TiCo2CuAl2 (space group Amm2, No. 38) | PBEsol+DMFT | electronic specific-heat coefficient γ 8.442 mJ/(mol K²)
Co4PdCu (space group P-6, No. 174), uniaxially strained by +1.6% along [11-20] | PBEsol+DMFT | electronic specific-heat coefficient γ 172.26 mJ/(mol K²)
W3NbC2Si2 (space group P3m1, No. 156) | PBEsol+DMFT | electronic specific-heat coefficient γ 8.536 mJ/(mol K²)
Ta2NiS4 (space group P-3m1, No. 164), two-dimensional structure, N = 2 layers | PBEsol+DMFT | electronic specific-heat coefficient γ 21.420 mJ/(mol K²)
RuPt (space group P4/mmm) | PBEsol+DMFT | electronic specific-heat coefficient γ 7.434 mJ/(mol K²)
NbTa4 (space group I4/mmm, No. 139), fixed NbW4 cell | PBEsol+DMFT | electronic specific-heat coefficient γ 14.275 mJ/(mol K²)
TiSi2-type TiGe2 | PBEsol+DMFT | electronic specific-heat coefficient γ 2.868 mJ/(mol K²)
cubic BaNbO3 | PBEsol+DMFT | electronic specific-heat coefficient γ 4.435 mJ/(mol K²)
Ti3Te4 (space group R-3, No. 148), ε_biax = -1% in the (0001) plane | PBEsol+DMFT | electronic specific-heat coefficient γ 19.866 mJ/(mol K²)
Hf2Nb4C3 (space group C2/m, No. 12) | PBEsol+DMFT | electronic specific-heat coefficient γ 7.731 mJ/(mol K²)
Ta2CrIr (space group P4/mmm, No. 123), ε_biax = -2.4% in the (001) plane | PBEsol+DMFT | electronic specific-heat coefficient γ 6.528 mJ/(mol K²)
CoIr3Ge2 (space group P-6m2), at 6 GPa | PBEsol+DMFT | electronic specific-heat coefficient γ 11.280 mJ/(mol K²)
NbAg5 (space group P4/mmm, No. 123) | PBEsol+DMFT | electronic specific-heat coefficient γ 7.698 mJ/(mol K²)
Mn3FeB4 (space group Pm) | PBEsol+DMFT | electronic specific-heat coefficient γ 81.20 mJ/(mol K²)
MoAg (space group Pmma) | PBEsol+DMFT | electronic specific-heat coefficient γ 5.126 mJ/(mol K²)
YCo2Ge2 (space group Fmmm, No. 69) | PBEsol+DMFT | electronic specific-heat coefficient γ 9.740 mJ/(mol K²)